LiO₂Tb (space group Pnma, orthorhombic), conduction-band electrons by r²SCAN + spin-orbit coupling → S (600 K, doping 1e+18 cm⁻³) -662 μV/K, S (600 K, doping 1e+19 cm⁻³) -464 μV/K, S (600 K, doping 1e+20 cm⁻³) -273 μV/K, S (600 K, doping 1e+21 cm⁻³) -112 μV/K
Na₃O₃Sb (space group I-43m, cubic) by HSE06 → ion-clamped dielectric constant 3.10, optical refractive index 1.76, linear birefringence 0.000, sub-gap reflectivity R 0.076, electronic polarizability 10.4 Å³ per formula unit
In2Cr3O8 (space group C2/m) by HSE06 → theoretical bandgap energy 0.7 eV
CuMg₃Y₂ (space group P6₃/mmc, hexagonal) by r²SCAN → real relative permittivity (n² − k²) at 633 nm -6.6, imaginary permittivity ε″ at 633 nm 9.3
MgNi (space group Fd-3m, cubic) by r²SCAN → theoretical bandgap energy 0.0 eV
C₃H₃KN₁₀O₂ (space group P-1, triclinic) by r²SCAN+rVV10 → n-type DOS effective mass 11 mₑ, conduction band effective density of states N_c at 300 K 9e+20 cm^-3, E_CB2 − E_CB1 0.01 eV, effective mass of holes 4.2 mₑ, hole DOS effective mass 3.8 mₑ, effective density of states in the valence band at 300 K 1.9e+20 cm^-3
MoN₆Sc₅ (space group C2/m, monoclinic) by r²SCAN → DOS within ~0.4 eV of E_F 0.379 states/eV per atom
Mo₆S₈Sr (space group R-3, rhombohedral) by HSE06 → max abs(m) in Mo atomic spheres 0.17 μB
MgIn₂Se₄ (magnesium indium selenide) (space group R-3m, rhombohedral) by HSE06 → ion-clamped dielectric constant 6.14, optical refractive index 2.48, linear birefringence 0.026, sub-gap reflectivity R 0.181, electronic polarizability 28.6 Å³ per formula unit
Au₃Ca₂Pd (space group Pmm2, orthorhombic) by r²SCAN → number of electrons in occupied 4d states per Pd atom 9.6, E_F-referenced center of mass of the occupied Pd 4d partial DOS -2.33 eV, number of electrons in occupied 5d states per Au atom 9.8, E_F-referenced center of mass of the occupied Au 5d partial DOS -4.45 eV
amorphous titanium tantalum zinc oxide (Ti₀.₇₃Ta₀.₁₄Zn₀.₁₃O₁.₉₄) by r²SCAN+rVV10 (remark: a learned potential made the glass) → dens. 4.832 g/cm3, tensile modulus 120.651 GPa, average cation coordination number 5.562, mean bond distance 1.956 Å, formation energy E_f -3.096 eV/atom
a-Y₂O₃, C in an interstitial position (Cᵢ), site-averaged by HSE06 (remark: this method failed its lab check; a learned potential made the glass) → (2-/2+) transition level above the valence band 3.57 eV, (2-/2+) transition level below the conduction band 1.58 eV
S₂Se₂SnW (space group P-6m2, hexagonal) by r²SCAN+D3(BJ) → V/N 21 Å3/atom
AlCuGa (space group P4₂/mmc, tetragonal) by r²SCAN → Cu 3d contribution to N(E_F) in states per eV per Cu atom 0.066, Ga 4s contribution to N(E_F) in states per eV per Ga atom 0.058, Ga 4p contribution to N(E_F) in states per eV per Ga atom 0.32, Al 3p contribution to N(E_F) in states per eV per Al atom 0.27
AsLi₂Rh₃ (space group P4/nmm, tetragonal) by phonons alone in r²SCAN, at 300 K → electron λ_mfp (300 K, r2SCAN) 14.2 nm
NbSe₄W (space group P-6m2, hexagonal) by r²SCAN+rVV10 → magnetization M 0.0 Bohr magnetons per atom
Mg₃SnZn₈ (space group P3m1, trigonal) by r²SCAN → interband imaginary permittivity ε″ at 0.5 eV 242, interband imaginary permittivity ε″ at 0.75 eV 143, interband imaginary permittivity ε″ at 1 eV 95, interband imaginary permittivity ε″ at 1.25 eV 72, interband imaginary permittivity ε″ at 1.5 eV 51, interband imaginary permittivity ε″ at 2 eV 30
CFe₂MgMn (space group P4/mmm, tetragonal) by r²SCAN → N(E_F) 0.46 per eV per atom
C₆H₅BF₂O₂ (space group P2₁/c, monoclinic) by r²SCAN+rVV10 → heat of formation -0.7 eV/atom
amorphous Sb35Ge7Te58 by r²SCAN+rVV10 (remark: a learned potential made the glass) → mass density ρ_m 5.77 g/cm3
hexagonal AuSn(10-10) contact on cubic Ba₂MgWO₆(100) by r²SCAN+rVV10 with HSE06 band edges (remark: this method failed a lab check: a barrier's change between two metals on one substrate) → Schottky barrier height for electrons 0.88 eV, Schottky barrier height for holes 3.40 eV
MgTa₂O₆ (magnesium ditantalate) (space group P4₂/mnm, tetragonal), substitutional Cl on the O site (Cl_O), 4f position, fractional coordinates 0.31, 0.31, 0, optimal growth conditions for forming this defect by r²SCAN with HSE06 band edges (remark: further charges may be stable) → defect formation energy E^f for a mid-gap Fermi level 0.47 eV
AgGaTe₂ (silver gallium ditelluride) (space group I-42d, tetragonal), temperature: 300 by r²SCAN+rVV10 → highest principal lattice thermal conductivity (LTC) at 300 K from an r2SCAN phonon BTE calculation 1.58 W/(m·K), isotopically pure average lattice thermal conductivity at 300 K (r2SCAN, BTE) 1.57 W/(m·K), r2SCAN BTE 4ph share of heat-carrying phonon scattering at T = 300 K 26.5 %, mean free path above which phonons carry half of the heat at 300 K (Boltzmann transport, r²SCAN) 42.5 nm, r2SCAN-BTE κ_l ∥ a at 300 K 1.58 W/(m·K), lattice thermal conductivity along the b axis at 300 K (BTE, r2SCAN) 1.58 W/(m·K) [expt.: thermal conductivity 1 W/(m K) (chalcopyrite, 300 K)]
Ga₇InSe₆Te₂ (space group P3m1, trigonal) by rev-vdW-DF2 → V/N 27 Å3/atom